With r²SCAN+U, we obtain for orthorhombic WBi2O6 (Aea2) a density of 9.23 g/cm³ and an energy above competing phases of -42 meV/atom. In the lab, WBi2O6 (Pca21) shows a density of 9.5 g/cm³.
Calculations on monoclinic PdFeCl6 (C2) with r²SCAN+U+rVV10 yield a density of 3.35 g/cm³ and an energy above competing phases of 15 meV/atom.
With r²SCAN+rVV10, we obtain for tetragonal KRbCl2F2 (I4mm) a density of 2.85 g/cm³ and a cohesive energy of 3.09 eV/atom.
With r²SCAN+rVV10, we obtain for trigonal ScLiCs2Cl6 (P-3m1) a density of 3.22 g/cm³, an energy above competing phases of 6 meV/atom and a cohesive energy of 3.99 eV/atom.
Calculations on monoclinic TaI4Br (Cc) with r²SCAN+D4 yield a density of 4.95 g/cm³ and an energy above competing phases of 39 meV/atom.
With r²SCAN+rVV10, we obtain for Fe3Rh2Ga (P-3m1) a density of 9.58 g/cm³, an energy above competing phases of 25 meV/atom, a cohesive energy of 5.25 eV/atom and a states at Fermi level of 0.31 per eV per atom.
Calculations on triclinic Pb3Rb4P4S15 (P1) with r²SCAN yield a density of 3.36 g/cm³, an energy above competing phases of 47 meV/atom and a cohesive energy of 3.45 eV/atom.
Calculations on hexagonal ThO2 (P-62m) with r²SCAN+rVV10 yield a density of 10.92 g/cm³ and a cohesive energy of 8.13 eV/atom. Measurements on ThO2 (Fm-3m) find a cohesive energy of 8.022 eV per atom (heats of formation). Measurements on ThO2 (face-centered cubic, Fm-3m) find a density of 10 g/cm³ (298 K, x-ray).
With r²SCAN+U+rVV10, we obtain for orthorhombic MnSbF8 (Cmcm) a density of 3.90 g/cm³ and an energy above competing phases of 38 meV/atom.
Calculations on CaPb (P4/mmm) with r²SCAN+rVV10 yield a density of 7.11 g/cm³, an energy above competing phases of -48 meV/atom, a cohesive energy of 3.32 eV/atom and a states at Fermi level of 0.32 per eV per atom.
Calculations on rhombohedral ScNaSe2 (R-3m) with r²SCAN yield a density of 4.08 g/cm³, an energy above competing phases of -137 meV/atom and a cohesive energy of 4.38 eV/atom.
With r²SCAN, we obtain for trigonal W2TaKO9 (P3m1) a density of 6.90 g/cm³, an energy above competing phases of 48 meV/atom and a cohesive energy of 6.40 eV/atom.